SnO2 (P-3m1) was studied in DFT-LDA, where its unit cell volume equals 38.83 Å³ and its number of formula units Z equals 1.
Within PET-MAD-S 1.6 (machine-learned potential), InAuCu (Imma) is found to have a unit cell volume (Z = 4) of 209.4 Å³.
Within r²SCAN, In3Al2PSb4 (Cm) is found to have a unit cell volume of 609.8 Å³ and a number of formula units Z of 2.
Within HSE, In2AlP3 (Cm) is found to have a unit cell volume of 570.6 Å³, a number of atoms in the cell of 24 and a volume per atom of 23.77 Å³.
Within MACE-MPA-0 (machine-learned potential), FeTi2CSn (P4/mmm) (remark: not the ground state) is found to have a unit cell volume of 68.19 Å³ and a number of formula units Z of 1.
Ru2GeGa (P4/mmm) was studied in GGA-PBEsol, where its unit cell volume (4 atoms) equals 53.62 Å³.
Within PET-OMAD-S (machine-learned potential), Hf3ZrN4 (C2/c) is found to have a unit cell volume of 367.0 Å³ and a number of formula units Z of 4.
Within rev-vdW-DF2, KIrSe2 (R3m) is found to have a unit cell volume (hexagonal axes) of 279.5 Å³ and a number of formula units Z of 3.
RbCuS2 (Cmcm) was studied in r²SCAN, where its unit cell volume equals 511.2 Å³ and its number of atoms in the cell equals 16.
Al2SeSCl2 (Pm) was studied in r2SCAN+D3(BJ), where its unit cell volume (6 atoms) equals 146.3 Å³ and its volume per atom equals 24.38 Å³.
fluorite-type ZrH2 was studied in r²SCAN, where its unit cell volume equals 110.4 Å³ and its number of formula units Z equals 4.
Within vdW-DF2, farringtonite (Mg3(PO4)2) is found to have a unit cell volume of 333.1 Å³ and a number of formula units Z of 2.